DFT results

r2SCAN meta-GGA run on TlTe2O6 (Fd-3m) finished: interband ε2 (0.5 eV) = 13, interband ε2 (0.75 eV) = 12, interband ε2 (1 eV) = 16, interband ε2 (1.25 eV) = 9.2, interband ε2 (1.5 eV) = 3.3, interband ε2 (2 eV) = 0.71
r2SCAN+rVV10 run on La2PS (P4/mmm) finished: mean Bader charge (La) = 1.65 e, mean Bader charge (P) = -1.81 e, mean Bader charge (S) = -1.50 e
r2SCAN meta-GGA run on molybdenite (MoS2) (P63/mmc, hexagonal), V_S-O_S associate finished: binding energy (positive if they attract) (O_S(0) + v_S(0) → O_S–v_S(0)) = 0.10 eV, binding energy (positive if they attract) (O_S(0) + v_S(-1) → O_S–v_S(-1)) = 0.10 eV
r2SCAN meta-GGA run on monoclinic Al2Au8Sc (C2/m, monoclinic) finished: mean Bader basin volume (Sc) = 10.2 Å³, mean Bader basin volume (Au) = 20.5 Å³, mean Bader basin volume (Al) = 6.8 Å³
r2SCAN + spin-orbit coupling run on tetragonal CoRu2V (P4/mmm, tetragonal) finished: magnetic anisotropy constant = 0.70 MJ/m³, magnetic anisotropy energy = 0.22 meV per magnetic atom
r2SCAN+rVV10 run on Tc(HF2)F4 (P-1) finished: energy above hull = 0.0 meV/atom, cohesive energy = 3.91 eV/atom, density = 3.75 g/cm³
DFT (PBEsol) run on tetragonal LuScSe2 (P4/mmm, tetragonal) finished: lowest optical phonon at the zone centre (negative if imaginary) = 41.65 cm⁻¹
DD-RSH-CAM run on trigonal AlF6LiMg (P312, trigonal) finished: calculated band gap = 14.99 eV